DFT results

1. Sc2CoAs2 [P63/mmc]: r²SCAN energy above the convex hull 145 meV per atom, E_coh 4.83 eV atom⁻¹, density of states at the Fermi energy 0.18 per eV per atom, γ_bare 2.10 mJ/(mol K²), density 5.66 g/cm3
2. Au2NbGa [P4/mmm]: r²SCAN energy above the convex hull 120 meV per atom, E_coh 4.14 eV atom⁻¹, density of states at the Fermi energy 0.45 per eV per atom, γ_bare 4.24 mJ/(mol K²), density 13.52 g/cm3, SOC-corrected formation energy -0.135 eV atom⁻¹
3. CaLaPdSi2 [C2/m]: r²SCAN energy above the convex hull 25 meV per atom, E_coh 4.74 eV atom⁻¹, density of states at the Fermi energy 0.47 per eV per atom, γ_bare 5.60 mJ/(mol K²), density 4.93 g/cm3
4. HfV2Al4 [I4/mmm]: r²SCAN energy above the convex hull 0.0 meV per atom, E_coh 4.72 eV atom⁻¹, density of states at the Fermi energy 0.25 per eV per atom, γ_bare 4.20 mJ/(mol K²), density 5.83 g/cm3, SOC-corrected formation energy -0.425 eV atom⁻¹
5. Ba2Ir3PtSb4 [P-4m2]: r²SCAN energy above the convex hull 58 meV per atom, E_coh 4.78 eV atom⁻¹, density of states at the Fermi energy 0.51 per eV per atom, γ_bare 12.1 mJ/(mol K²), density 10.86 g/cm3, SOC-corrected formation energy -0.628 eV atom⁻¹
6. Mg2Pd2Ga3 [C2/m]: r²SCAN energy above the convex hull 0.0 meV per atom, E_coh 3.42 eV atom⁻¹, density of states at the Fermi energy 0.25 per eV per atom, γ_bare 4.20 mJ/(mol K²), density 6.58 g/cm3
7. Cu5PuBr12 [C2/m]: r²SCAN+U+rVV10 energy above the convex hull 30 meV per atom, density of states at the Fermi energy 0.28 per eV per atom, γ_bare 11.9 mJ/(mol K²), density 5.46 g/cm3, SOC-corrected formation energy -0.767 eV atom⁻¹
8. TiMo2Te6 [C2/m]: r²SCAN+rVV10 energy above the convex hull 69 meV per atom, E_coh 3.96 eV atom⁻¹, density of states at the Fermi energy 0.35 per eV per atom, γ_bare 7.47 mJ/(mol K²), density 6.97 g/cm3, SOC-corrected formation energy -0.409 eV atom⁻¹
9. a-As39Ge18Te28Se15: r²SCAN+rVV10 (remark: a learned potential made the glass) vibrational entropy at 300 K 5.04 k_B per atom, zero-point vibrational energy 25.3 meV per atom
10. Ag4Al [Immm]: PET-OMAD-S (machine-learned potential) lowest Γ-point phonon frequency excluding acoustic modes (imaginary reported as negative) 56.95 1/cm, average linear CTE at room temperature 15.40 10⁻⁶/K, thermodynamic Grüneisen parameter γ_th at room temperature 2.088, molar heat capacity at constant pressure and 300 K 123.70 J/(mol K), entropy S at T = 298.15 K 197.60 J/(mol K)
11. FePd9Ag2 [P4/mmm]: r²SCAN energy above the convex hull 24 meV per atom, E_coh 4.02 eV atom⁻¹, density of states at the Fermi energy 0.84 per eV per atom, γ_bare 23.6 mJ/(mol K²), density 11.26 g/cm3
12. barium tetrafluorobromate (BaBr2F8) [I-4]: r²SCAN S_vib(50 K) 59 J/(mol K), S_vib(100 K) 141 J/(mol K), S_vib(200 K) 267 J/(mol K), S_vib(298 K) 359 J/(mol K), S_vib(600 K) 537 J/(mol K), S_vib(1000 K) 674 J/(mol K)
13. NiPdTe [Pnma]: r²SCAN, quasi-harmonic to first order, at constant pressure, with the electrons' part, if any C_p(300 K) from r2SCAN 75.6 J/(mol K)
14. ScMn6Si6 [P6/mmm]: r²SCAN energy above the convex hull 2 meV per atom, E_coh 4.38 eV atom⁻¹, density of states at the Fermi energy 0.21 per eV per atom, γ_bare 6.4 mJ/(mol K²), density 5.35 g/cm3
15. Zr3RhPd2Al3 [P-62m]: PBEsol+DMFT Sommerfeld constant 16.308 mJ/(mol K²)
16. Ru4FeAl3 [P4/mmm]: PBEsol+DMFT Sommerfeld constant 24.424 mJ/(mol K²)
17. BaAu2SnSeS3 [P1]: r²SCAN+rVV10 isochoric heat capacity C_V at T = 50 K 88.0 J/(mol K), isochoric heat capacity C_V at T = 100 K 134.4 J/(mol K), isochoric heat capacity C_V at T = 200 K 174.4 J/(mol K), isochoric heat capacity C_V at T = 298 K 187.2 J/(mol K), isochoric heat capacity C_V at T = 600 K 196.0 J/(mol K), isochoric heat capacity C_V at T = 1000 K 198.4 J/(mol K)
18. LiUO2(BO3) [P21/c]: r²SCAN isochoric heat capacity C_V at T = 50 K 22.4 J/(mol K), isochoric heat capacity C_V at T = 100 K 60.0 J/(mol K), isochoric heat capacity C_V at T = 200 K 110.4 J/(mol K), isochoric heat capacity C_V at T = 298 K 137.6 J/(mol K), isochoric heat capacity C_V at T = 600 K 175.2 J/(mol K), isochoric heat capacity C_V at T = 1000 K 189.6 J/(mol K)
19. CaCu2Al [R-3m]: r²SCAN energy above the convex hull 0.0 meV per atom, E_coh 3.64 eV atom⁻¹, density of states at the Fermi energy 0.39 per eV per atom, γ_bare 3.68 mJ/(mol K²), density 4.18 g/cm3
20. CaLa2YTe4 [P2/m]: r²SCAN+rVV10 energy above the convex hull 27 meV per atom, E_coh 4.90 eV atom⁻¹, density of states at the Fermi energy 0.53 per eV per atom, γ_bare 9.92 mJ/(mol K²), density 5.97 g/cm3, SOC-corrected formation energy -1.762 eV atom⁻¹
21. YTiB4 [Pmma], 2/2 superlattice: PBEsol+DMFT Sommerfeld constant 3.870 mJ/(mol K²)
22. Sc2NiZn [Fm-3m]: PBEsol+DMFT Sommerfeld constant 6.392 mJ/(mol K²)
23. YMoGe [P4/nmm]: PBEsol+DMFT Sommerfeld constant 7.329 mJ/(mol K²)
24. ScTaB3 [Cmcm]: r²SCAN energy above the convex hull 16 meV per atom, E_coh 7.00 eV atom⁻¹, density of states at the Fermi energy 0.27 per eV per atom, γ_bare 3.15 mJ/(mol K²), density 8.24 g/cm3, SOC-corrected formation energy -0.886 eV atom⁻¹
25. Nb4W5 [I4/mmm], +2.4% [110] uniaxial strain: PBEsol+DMFT Sommerfeld constant 12.456 mJ/(mol K²)
26. Sc2HfAu3 [Cmmm]: r²SCAN energy above the convex hull 60 meV per atom, E_coh 4.82 eV atom⁻¹, density of states at the Fermi energy 0.78 per eV per atom, γ_bare 10.98 mJ/(mol K²), density 12.24 g/cm3, SOC-corrected formation energy -0.742 eV atom⁻¹
27. ordered In0.5Ga0.5VO4 [C2/m]: PBEsol ⟨ε_∞⟩ 4.297, average linear CTE at room temperature 5.562 10⁻⁶/K, thermodynamic Grüneisen parameter γ_th at room temperature 0.589, molar heat capacity at constant pressure and 300 K 110.34 J/(mol K), entropy S at T = 298.15 K 110.70 J/(mol K), n_avg (long-wavelength limit, mean over directions) 2.073
28. amorphous Ge24S50Te26: r²SCAN+rVV10 (remark: a learned potential made the glass) vibrational entropy at 300 K 4.35 k_B per atom, zero-point vibrational energy 35.9 meV per atom
29. SrAuIn2 [P21/m]: r²SCAN energy above the convex hull 77 meV per atom, E_coh 3.07 eV atom⁻¹, density of states at the Fermi energy 0.38 per eV per atom, γ_bare 3.64 mJ/(mol K²), density 7.73 g/cm3, SOC-corrected formation energy -0.572 eV atom⁻¹
30. Hf3CoCu2Al3 [P-62m]: r²SCAN energy above the convex hull 0.0 meV per atom, E_coh 5.19 eV atom⁻¹, density of states at the Fermi energy 0.58 per eV per atom, γ_bare 12.24 mJ/(mol K²), density 9.38 g/cm3, SOC-corrected formation energy -0.484 eV atom⁻¹
31. lanthanum oxytelluride (La2O2Te) [I4/mmm]: PET-OMAD-S (machine-learned potential) entropy S at T = 298.15 K 170.40 J/(mol K)
32. Mg2FeCuGa4 [Amm2]: r²SCAN energy above the convex hull 70 meV per atom, E_coh 3.02 eV atom⁻¹, density of states at the Fermi energy 0.30 per eV per atom, γ_bare 5.68 mJ/(mol K²), density 5.79 g/cm3